Sn2GeSi5 (Cmm2) | MS0 | volume of the conventional unit cell 378.8 Å³ | number of formula units Z 2
B1 magnesia | PBE+D3 | cell volume 75.21 Å³ | number of atoms in the cell 8
TlLaSe2 (R-3m) | r2SCAN+rVV10 | conventional cell volume (hexagonal axes) 380.3 Å³ | number of formula units Z 3
Na3Li(SO4)2·6H2O (R3c) | RPBE | unit cell volume (hexagonal axes, 192 atoms) 2102 Å³